DFT (LDA) predicts that As2Ga5P2Sb [Imm2, no. 44] has a cell volume of 441.7 Å³, a number of formula units Z of 2 and a volume per atom of 22.08 Å³. PET-OMAD-S (machine-learned potential) gives HgPbS2 [P-4m2, no. 115] a unit cell volume of 119.0 Å³, a number of formula units Z of 1 and a volume per atom of 29.74 Å³.